Compound & Method & Interfacial work of separation [J/m²] & Shortest interatomic distance across the interface [Å] & Interface dipole potential step ΔV [eV] \\
\hline
selenium(10-10)/copper cadmium germanium sulfide (110) stack & r²SCAN+rVV10 & 0.274 & 2.80 & -0.453 \\